DFT results

- Be4SeO7 (space group R3): DFT-HSE06 unit cell volume (hexagonal axes) 304.7 Å³, number of atoms in the cell 36, volume per atom 8.464 Å³
- rhombohedral Al<sub>3</sub>S<sub>2</sub> (space group R32, #155): SevenNet-l3i5 (machine-learned potential) volume of the unit cell (hexagonal axes, Z = 3) 366.8 Å³, volume per atom 24.45 Å³
- VW8In (space group I4/mmm): DFT-r2SCAN volume of the unit cell (Z = 4) 665.2 Å³
- TaGe2 (space group P6222): DFT-r2SCAN volume of the conventional unit cell (Z = 3) 144.9 Å³
- CsIn3 (space group I-4m2): DFT-PBEsol cell volume (Z = 6) 822.6 Å³
- Cr2In4Se7S (space group Cm): DFT-PBEsol conventional cell volume 674.3 Å³, number of atoms in the cell 28
- tetragonal Li<sub>2</sub>YSbS<sub>4</sub> (space group I-4m2, #119): DFT-PBEsol unit cell volume 316.3 Å³, number of formula units Z 2, volume per atom 19.77 Å³
- rhombohedral Pb<sub>3</sub>(PO<sub>4</sub>)<sub>2</sub>: r2SCAN+rVV10 volume of the unit cell (hexagonal axes, 39 atoms) 519.5 Å³
- tetragonal Na<sub>5</sub>InO<sub>4</sub> (space group P-42m, #111): DFT-r2SCAN cell volume 164.1 Å³, number of atoms in the cell 10
- hexagonal Na<sub>6</sub>CoO<sub>4</sub> (space group P6<sub>3</sub>mc, #186): DFT-r2SCAN unit-cell volume (22 atoms) 285.3 Å³, volume per atom 12.97 Å³
- tetragonal Ba<sub>3</sub>SrCl<sub>4</sub>Br<sub>4</sub> (space group I4mm, #107): DFT-PBEsol unit-cell volume 790.7 Å³, number of formula units Z 2
- tetragonal CaZrO<sub>3</sub> (space group P4mm, #99): DFT-PBE unit cell volume (5 atoms) 73.23 Å³